Compound	Space group	Method	Result
MgHfPtZn	F4̄3m	hybrid DFT (HSE06)	unit cell volume 272.0 Å³; number of formula units Z 4
O	Cmcm	r2SCAN+D3(BJ)	unit cell volume 90.34 Å³; number of atoms in the cell 8
U₂Ni₂Sn	P4/mbm	DFT (r2SCAN)	unit cell volume 185.1 Å³; number of formula units Z 2
PbSb₂SnO₆	R3	B1WC	unit cell volume (hexagonal axes, 30 atoms) 554.0 Å³